Computed values

With r2SCAN+U+rVV10, we obtain for Mn5CrO12 [#12] a maximum phonon frequency of 693 cm^-1, a highest long-wavelength LO phonon frequency ωLO of 689 cm^-1, a first moment of the normalized phonon density of states of 440 cm^-1, an equivalent Debye temperature for the first phonon frequency moment of 843 K, a largest phonon DOS gap of 0 cm^-1 and a zero-point energy (ZPE) of 81.8 meV/atom. With r2SCAN+rVV10, we obtain for Bi2TeS2 [#160] (at 300 K) a median vg of heat-carrying phonons along the κ_max direction of 1.2 km s⁻¹ and a median lifetime of heat-carrying phonons along the direction of highest thermal conductivity of 18 ps. With HSEsol+SOC, we obtain for Ni2Ag5 [#12] a calculated band-gap energy of 0.0 eV. With r2SCAN+D3(BJ), we obtain for SbPTeSe2 [Cm] a ΔHf of -0.1 eV per atom. With r2SCAN+rVV10, we obtain for WSi2 (110) grown on Cs2S3 (110) (remark: this method failed a lab check: work of separation) an interface separation energy of 0.68 J/m^2. With r2SCAN+rVV10, we obtain for Ni2MnTe6 [#12] a calculated band-gap energy of 0.0 eV. With DFT (r2SCAN), we obtain for Ni4Pt5 [I4/mmm] an electric field gradient Vzz at Ni of -3.67 ×10²¹ V/m², an asymmetry parameter of the electric field gradient at Ni of 0.85, a Ni quadrupolar coupling constant CQ (absolute value) of 14.4 MHz and a frequency of the uppermost Ni NQR line of 8.00 MHz. With DFT (r2SCAN), we obtain for Sr3Pd4Si2 [C2/m] a ΔHf of -0.7 eV per atom.